DFT results

Calculations on Ca7Sn3N2 (space group Cmmm) with r2SCAN yield a total solar absorptance of an opaque surface of 62 %, a visible transmittance T_vis at a film thickness of 10 nm of 34 %, a hyperbolic window width of 0.00 eV and an average imaginary part of the interband relative permittivity (800–2500 nm) of 8.1.

Calculations on LiTlHPO3 (space group C2) with r²SCAN+rVV10 yield a pressure coefficient of the band gap dE_g/dP of -59.6 meV/GPa, a computed change in band gap per unit volumetric strain of 1.66 eV, a computed volume deformation potential of the minimum direct band gap of 0.78 eV and a bulk modulus under hydrostatic loading of 27.9 GPa.

Calculations on holes in Ag2BeGeSe4 (space group I-4) with HSE06+SOC yield a maximum power factor divided by relaxation time at 300 K with a Seebeck coefficient magnitude of at least 100 μV/K of 11 ×10¹⁰ W/(m K² s).

Calculations on Sc4SbTe4 (space group C2/m) (-2% uniaxial strain along [001]) with PET-MAD-S 1.6 (machine-learned potential) yield a volume of 28 Å^3/atom.

With HSE06, we obtain for Mg11CdO12 (space group P4/mmm) a crystallographic density Dx of 4.07 g/cm3 and a decomposition energy (negative if stable) of 41 meV atom⁻¹.

With HSE06, we obtain for MgAg2Sn (space group P4/mmm) a computed Eg of 0.0 eV.

With rVV10, we obtain for C12H12CrO6 (space group R3) (at 1.5 GPa) (remark: without LO-TO splitting) a highest phonon wavenumber at q = 0 (without LO–TO splitting) of 3159 1/cm.

With r2SCAN, we obtain for Mn3Ru4Al (space group Pmmm) an average partial charge on manganese by Bader partitioning of 0.71 e, an average partial charge on ruthenium by Bader partitioning of -1.02 e and an average partial charge on aluminum by Bader partitioning of 1.96 e.

Calculations on tetragonal Ba2ZrO4(001) with a tetragonal WSi2(101) overlayer with r²SCAN+rVV10 with HSE06 band edges (remark: this method failed a lab check: a barrier's change between two metals on one substrate) yield a Schottky barrier to the conduction band of 0.79 eV and a Schottky barrier to the valence band of 3.82 eV.

Calculations on Ca2NbN3 (space group C2/c) with r2SCAN yield a modulus of elasticity in shear of 89.4 GPa, a Young's modulus (Y) of 215 GPa, a ν of 0.21, a crystallographic density Dx of 4.35 g/cm3, a bulk modulus under hydrostatic loading of 105 GPa and a universal anisotropic index of 1.2.

Calculations on Rh2Cm2O7 (space group Fd-3m) with r2SCAN yield an E_form (SOC) of -2.147 eV per atom and a D(EF) with spin-orbit interaction of 0.31 per eV per atom.

Calculations on P-3m1 TiTe2(0001) on I41/a NbO2(101) with r²SCAN+rVV10 yield a minimum atom–atom distance between film and substrate of 2.95 Å and an interface dipole of 1.64 eV.